DFT results

| crystal | space group | system | measured | functional | result |
|---|---|---|---|---|---|
| 2H-WSe2 | P63/mmc | Pt on W's site, in the growth that favours it most | - | r²SCAN+rVV10 with HSE06 band edges | defect formation energy ΔH_D,q (q = +2, E_F = E_V) 3.35 eV; defect formation energy ΔH_D,q (q = +1, E_F = E_V) 2.82 eV; defect formation energy ΔH_D,q (q = 0, E_F = E_V) 3.04 eV; defect formation energy ΔH_D,q (q = -1, E_F = E_V) 3.84 eV; defect formation energy ΔH_D,q (q = -2, E_F = E_V) 5.22 eV; defect formation energy ΔH_D,q (q = -3, E_F = E_V) 7.34 eV |
| monoclinic Mn2TeS6 | C2/m | - | - | r²SCAN+rVV10 | in-plane electron mass 0.78 m₀; m*_DOS (electrons) 1.9 m₀; conduction-band effective DOS at 300 K 6.6e+19 cm^-3; ΔE to next CB (same spin) 0.03 eV; effective mass of a hole (m*_h) 1.2 m₀; in-plane hole mass 1.2 m₀ |
| celestine (strontium sulfate) | Pnma | - | formation enthalpy = -1453.1 kJ/mol (298 K) | DFT (r2SCAN) | enthalpy of formation -2.42 eV/atom |
| tetragonal Sc5MgAg4 intermetallic | P4/mmm | - | - | DFT (r2SCAN) | V/N 20.6 Å^3/atom |
| monoclinic KCo2Se3 (potassium cobalt selenide) | P21/m | - | - | DFT (r2SCAN) | V/N 22.0 Å^3/atom |
| rhombohedral lithium hafnium chloride (Li2HfCl6) | R-3 | - | - | HSE06+D3 | softest optical mode frequency at q = 0 (negative if unstable) 86.44 cm-1 |
| triclinic C6H12Cl4N2O2Sn | P-1 | - | - | r²SCAN+rVV10 | elastic tensor component C11 23.2 GPa; elastic tensor component C12 9.8 GPa; elastic tensor component C13 8.3 GPa; elastic tensor component C22 27.1 GPa; elastic tensor component C23 6.8 GPa; elastic tensor component C33 17.7 GPa |
| cubic K4AgZn3F12 (potassium silver zinc fluoride) | Im-3m | - | - | DFT (r2SCAN) | ΔE to next VB (same spin) 0.25 eV |